Computed values

compound & symmetry & functional & average Bader charge of Na [e] & average Bader charge of Bi [e] & average Bader charge of U [e] & average Bader charge of Te [e] \\
\hline
UBi2Na3Te6 & C2/m, no. 12 & r2SCAN+rVV10 & 0.85 & 0.89 & 1.72 & -1.01 \\